DFT results

When a hexagonal SrIn<sub>2</sub>P<sub>2</sub> (10-10)/cubic BaSnO<sub>3</sub> (110) junction is calculated with r2SCAN+rVV10, the work of separation is 1.03 J/m², the shortest distance across is 2.09 Å and the interface dipole is -1.18 eV.
We ran r2SCAN+rVV10 on an orthorhombic Pt<sub>2</sub>Ge<sub>3</sub> (100)/bcc W (110) junction, fit 2 and found that its work of separation is 3.53 J/m², its shortest distance across is 2.55 Å and its contact potential is -0.155 eV.
We ran r2SCAN+rVV10 on a hexagonal SrCuAs (10-10)/cubic InAs (100) junction and found that its work of separation is 1.05 J/m², its shortest distance across is 2.37 Å and its interface dipole is -0.697 eV.
When a hexagonal TaSi<sub>2</sub> (0001)/cubic ZrO<sub>2</sub> (111) junction is calculated with r2SCAN+rVV10 (remark: this method failed a lab check: work of separation), the work of separation is 1.51 J/m².
When a monoclinic Ga<sub>4</sub>GeO<sub>8</sub> (001)/TiO<sub>2</sub> (100) (P4<sub>2</sub>/mnm) junction is calculated with r2SCAN+rVV10, the work of separation is 1.25 J/m², the shortest distance across is 1.89 Å and the interface dipole is 0.409 eV.
When I4/mmm TiAl3(112) on Pm-3m PrHg(110) is calculated with r2SCAN+rVV10, the work of separation is 2.17 J/m², the shortest distance across is 2.78 Å and the contact potential is 0.84 eV.
When Fm-3m TbTe(100) on P4/mbm Nb3Si2(100), fit 2 is calculated with r2SCAN+rVV10, the work of separation is 1.71 J/m², the shortest distance across is 2.73 Å and the contact potential is 0.0139 eV.
When an orthorhombic Ag<sub>3</sub>Sn (100)/fluorite-type NiSi<sub>2</sub> (111) junction is calculated with r2SCAN+rVV10, the work of separation is 1.69 J/m², the shortest distance across is 2.47 Å and the contact potential is -0.14 eV.
When a tetragonal SnO<sub>2</sub> (100)/trigonal Se (10-10) junction is calculated with r2SCAN+rVV10, the work of separation is 0.370 J/m², the shortest distance across is 2.68 Å and the interface dipole is 0.992 eV.
When P63/mmc BN(0001) on P42/mnm TiO2(110) is calculated with r2SCAN+rVV10, the work of separation is 0.322 J/m², the shortest distance across is 2.85 Å and the interface dipole is 0.00736 eV.
When a cubic MgSe<sub>2</sub> (110)/zircon-type HfSiO<sub>4</sub> (101) junction is calculated with r2SCAN+rVV10, the work of separation is 1.53 J/m², the shortest distance across is 2.01 Å and the interface dipole is 2.12 eV.
We ran r2SCAN+rVV10 on a cubic NiAl (110)/SnSe (100) (Pnma) junction (remark: this method failed a lab check: work of separation) and found that its work of separation is 0.89 J/m².
We ran r2SCAN+rVV10 on a rhombohedral MoS<sub>2</sub> (0001)/cubic InAs (111)A junction and found that its work of separation is 0.361 J/m², its shortest distance across is 3.20 Å and its interface dipole is 0.511 eV.
When a fcc Al (100)/cubic RbCaF<sub>3</sub> (100) junction is calculated with r2SCAN+rVV10 (remark: this method failed a lab check: work of separation), the work of separation is 0.482 J/m².
We ran r2SCAN+rVV10 on a C15 HfMo<sub>2</sub> (100)/bcc W (111) junction, fit 4 and found that its work of separation is 5.51 J/m², its shortest distance across is 2.58 Å and its contact potential is -0.476 eV.
When a tetragonal BaAl<sub>2</sub>Te<sub>4</sub> (100)/cubic KCl (100) junction is calculated with r2SCAN+rVV10, the work of separation is 0.171 J/m², the shortest distance across is 3.15 Å and the interface dipole is 0.941 eV.